Task: estimate the HSE06 result for substitutional B in diamond (C) (remark: shallow levels aren't counted).
Answer: only stable defect charge -1 e

Task: estimate the HSE06 result for the P–Sn complex (P_Ge–Sn_Ge) in zinc-blende GeSi (an ordered alloy) (remark: P_Ge–Sn_Ge(+1) can rearrange into a lower defect; shallow levels aren't counted).
Answer: only stable defect charge 1 e